Calculated properties

Formula & Symmetry & System & Functional & Remark & Result \\
\hline
beta-GeSe2 & P21/c & interstitial Ge & DD-RSH-CAM & further charges may be stable & trap level E$_t$ − E$_v$ (2+/0) 1.59 eV; trap depth E$_c$ − E$_t$ (2+/0) 1.66 eV \\
molybdenum nickel silicide MoNi$_2$Si$_3$ & Pmc2$_1$ & - & DFT (r2SCAN) & - & N(E$_F$) 0.21 per eV per atom \\